Computed values

compound  symmetry  functional  result
trigonal CSi2  P-3m1  PET-OMat-S (machine-learned potential)  unit-cell volume 77.33 Å³; number of atoms in the cell 6
triclinic POF  P1  SevenNet-0+D3(BJ) (machine-learned potential)  unit-cell volume 108.1 Å³; number of formula units Z 2
monoclinic HfAg2BaO4  C2/m  MACE-MPA-0 (machine-learned potential)  unit-cell volume (16 atoms) 296.8 Å³
alpha-RuP4  P2_1/c  DFT (r2SCAN)  unit-cell volume (10 atoms) 163.6 Å³; volume per atom 16.36 Å³
orthorhombic LiNaC2  Imm2  PET-OMAD-S (machine-learned potential)  unit-cell volume 120.8 Å³; number of formula units Z 2
orthorhombic AuRbSe  Cmcm  r2SCAN+rVV10  unit-cell volume (12 atoms) 375.1 Å³
tetragonal ZnZr2  I4/mmm  DFT (r2SCAN)  unit-cell volume (Z = 2) 122.4 Å³; volume per atom 20.40 Å³
NbRhPtAg  I-4m2  SevenNet-0 (machine-learned potential)  unit-cell volume 128.8 Å³; number of atoms in the cell 8